DFT results

hybrid DFT (HSE06) gives Ni3Ga (space group I4/mmm) a unit cell volume (8 atoms) of 88.87 Å³.

DFT-PBEsol predicts that WNb (space group P42/mmc) has a unit cell volume (8 atoms) of 134.4 Å³ and a volume per atom of 16.80 Å³.

hybrid DFT (HSE06) predicts that CaAgBi (space group P63mc) has a unit cell volume (Z = 2) of 160.8 Å³.

DFT (r2SCAN) predicts that Pt2ZnGa (space group I4/mmm) has a unit cell volume of 115.2 Å³ and a number of formula units Z of 2.

PET-OMat (a learned potential that was trained on PBE), at its own relaxed structure and not DFT's predicts that Co2B (space group I4/mcm) has a unit cell volume of 103.9 Å³, a number of formula units Z of 4 and a volume per atom of 8.660 Å³.

SevenNet-l3i5 (machine-learned potential) gives Ag3Pb (space group Fm-3m) a unit cell volume (Z = 4) of 334.0 Å³ and a volume per atom of 20.87 Å³.

PET-OMat-S (machine-learned potential) gives Co3Au3Sn2 (space group R-3m) (remark: doubtful: it relaxed to a cell whose proportions differ from the given one's by over 8%) a unit cell volume (hexagonal axes) of 423.6 Å³ and a number of formula units Z of 3.

vdW-DF3-opt1 gives Cr4Zn (space group I4/m) a unit cell volume of 116.1 Å³ and a number of atoms in the cell of 10.

rev-vdW-DF2 gives 2H-MoSe2 (space group P63/mmc) a unit cell volume of 123.1 Å³ and a number of atoms in the cell of 6.

r2SCAN+rVV10 predicts that PaOClF2 (space group Pnma) has a unit cell volume of 320.8 Å³ and a number of atoms in the cell of 20.

DFT (r2SCAN) gives CrNiAs (space group Pnma) a unit cell volume of 160.8 Å³ and a number of atoms in the cell of 12.

r2SCAN+rVV10 predicts that Cs3InBi2 (space group Ibam) has a unit cell volume (24 atoms) of 1160 Å³.

DFT (r2SCAN) gives Na4Ir5Pd3B8 (space group P2) a unit cell volume (Z = 1) of 287.4 Å³ and a volume per atom of 14.37 Å³.

PBE+U predicts that K2Fe2Zn4O7 (space group P42/mnm) has a unit cell volume of 412.2 Å³, a number of formula units Z of 2 and a volume per atom of 13.74 Å³.

r2SCAN+D4 gives tungstenite (WS2) (space group P63/mmc) a unit cell volume (6 atoms) of 109.3 Å³ and a volume per atom of 18.22 Å³.

DFT (LDA) predicts that Zr4Ta3TiGe4 (space group I-42m) has a unit cell volume of 422.6 Å³, a number of formula units Z of 2 and a volume per atom of 17.61 Å³.

HISS gives Pd3Pt2Ag3 (space group Amm2) a unit cell volume (16 atoms) of 252.3 Å³.

r2SCAN+rVV10 predicts that KNa2In2Bi3 (space group Cmcm) has a unit cell volume (Z = 4) of 1036 Å³.

DFT (r2SCAN) predicts that KMgH3 (space group Pm-3m) has a unit cell volume of 63.35 Å³ and a number of atoms in the cell of 5.

DFT (r2SCAN) gives Sc6Sn2B (space group Fm-3m) a unit cell volume (36 atoms) of 770.4 Å³.

B3LYP gives NaScO2 (space group R-3m) a unit cell volume (hexagonal axes) of 172.2 Å³, a number of formula units Z of 3 and a volume per atom of 14.35 Å³.

DFT (r2SCAN) gives pseudocubic CdIn2Se4 a unit cell volume (7 atoms) of 204.1 Å³.

MACE-MPA-0 (machine-learned potential) predicts that GeSc2Se2Te2 (space group Pmm2) has a unit cell volume of 374.7 Å³ and a number of atoms in the cell of 14.

optB88-vdW gives Ca2Cu2AsSb (space group Amm2) a unit cell volume of 267.2 Å³ and a number of formula units Z of 2.

DFT-PBEsol gives wurtzite AlN a unit cell volume (Z = 2) of 41.84 Å³.

DFT (r2SCAN) gives BaMgPF (space group P4/nmm) a unit cell volume (8 atoms) of 177.5 Å³.

MACE-MPA-0 (machine-learned potential) predicts that ThAgAsO (space group P4/nmm) has a unit cell volume of 146.0 Å³ and a number of formula units Z of 2.

DFT (r2SCAN) predicts that NaCaPbNbO6 (space group F-43m) has a unit cell volume of 540.9 Å³ and a number of formula units Z of 4.

PW91 gives CdZn3O4 (space group P3m1) a unit cell volume (8 atoms) of 105.3 Å³.

DFT (r2SCAN) gives La2Au2Cd (space group P4/mbm) a unit cell volume (Z = 2) of 266.7 Å³.

r2SCAN+rVV10 gives Ti3TaMoAl (space group I4/mmm) a unit cell volume of 394.6 Å³ and a number of atoms in the cell of 24.

r2SCAN+U predicts that Ge3MoO6 (space group C2221) has a unit cell volume (Z = 4) of 595.6 Å³.